| Compound | Space group | Case | Functional | Result |
|---|---|---|---|---|
| TlNpSn2Cl8 | P-1 | 237Np Mössbauer spectrum | r2SCAN meta-GGA | Np IS vs. NpAl2 30 mm/s |
| NpFeC2 | Amm2 | 237Np Mössbauer spectrum | r2SCAN meta-GGA | Np IS vs. NpAl2 7 mm/s |
| rhombohedral Np2MnIr3 | R-3m, rhombohedral | 237Np Mössbauer spectroscopy | r2SCAN meta-GGA | Np IS vs. NpAl2 -8 mm/s |
| monoclinic ordered Na1.5Li0.5NpSe3 | C2/m, monoclinic | 237Np Mössbauer spectroscopy | r2SCAN+rVV10 | Np IS vs. NpAl2 0.00 mm/s |
| BaCoNpO6 | P312 | 237Np Mössbauer spectrum | r2SCAN meta-GGA | Np IS vs. NpAl2 -80 mm/s |
| monoclinic Cs2GaNpBr6 | C2/m, monoclinic | 237Np Mössbauer spectroscopy | r2SCAN meta-GGA | Np IS vs. NpAl2 28 mm/s |
| NpRh2Ge2 | I4/mmm | 237Np Mössbauer spectrum | r2SCAN meta-GGA | Np IS vs. NpAl2 20 mm/s |
| Tl3AgNp2S6 | C2/m | 237Np Mössbauer spectrum | r2SCAN+rVV10 | Np IS vs. NpAl2 -4 mm/s |
| cubic Rb2AcNpO6 | Fm-3m, cubic | 237Np Mössbauer spectroscopy | r2SCAN meta-GGA | Np IS vs. NpAl2 -83 mm/s; electric quadrupole interaction parameter eQV_zz for neptunium 0.00 mm/s |
| monoclinic Ac2NpN2Te2 | C2/m, monoclinic | 237Np Mössbauer spectroscopy | r2SCAN+rVV10 | Np IS vs. NpAl2 0.00 mm/s |
| Na2NpO3 | C2/m | 237Np Mössbauer spectrum | r2SCAN meta-GGA | Np IS vs. NpAl2 -9 mm/s |
| monoclinic Na2Ag2NpTe4 | C2/m, monoclinic | 237Np Mössbauer spectroscopy | r2SCAN+rVV10 | Np IS vs. NpAl2 8 mm/s |
| monoclinic Ag2Sc2NpSe6 | C2/m, monoclinic | 237Np Mössbauer spectroscopy | r2SCAN+rVV10 | Np IS vs. NpAl2 1 mm/s |